First-principles data

1. AuGaO2 (space group R-3m): DFT (PBEsol) cell volume V (hexagonal axes) 143.8 Å³, number of formula units Z 3
2. hexagonal Rb2MnF6: r2SCAN+U cell volume V 290.3 Å³, number of formula units Z 2
3. BaV2As2 (space group I4/mmm): r2SCAN meta-GGA cell volume V (Z = 2) 222.2 Å³
4. WMo2N3 (space group P-3m1): r2SCAN meta-GGA cell volume V (Z = 2) 120.6 Å³
5. Nb3Mo3Ni2 (space group P4mm): MS0 cell volume V (8 atoms) 121.2 Å³
6. VRuPt2 (space group P4/mmm): PET-OMat-S (machine-learned potential) cell volume V (Z = 1) 57.72 Å³
7. beta-HgS (space group F-43m): PW91 cell volume V (8 atoms) 218.8 Å³, volume per atom 27.35 Å³
8. As2Sb2SeSTe4 (space group P2/m): rVV10 cell volume V 295.8 Å³, number of atoms in the cell 10
9. CsBaBi2Nb3O12 (space group R32): r2SCAN meta-GGA cell volume V (hexagonal axes) 1043 Å³, number of formula units Z 3
10. Cs3NaTi2Cl9 (space group C2/m): r2SCAN+U+rVV10 cell volume V (30 atoms) 814.5 Å³
11. Ti3Pb5 (space group Pmmm): PET-OMat-S (machine-learned potential) cell volume V 196.4 Å³, number of formula units Z 1
12. C2GeSi9 (space group P3m1): GFN1-xTB (tight binding) cell volume V 224.6 Å³, number of formula units Z 1
13. zinc-blende AlSb: DFT-LDA cell volume V 227.7 Å³, number of formula units Z 4
14. Fe3CoPd4 (space group C2/m): r2SCAN meta-GGA cell volume V (Z = 2) 217.1 Å³
15. TaVMoRu (space group P4mm): r2SCAN meta-GGA cell volume V (4 atoms) 60.20 Å³
16. ZrTiSe4 (space group R-3m): r2SCAN meta-GGA cell volume V (hexagonal axes) 380.5 Å³, number of formula units Z 3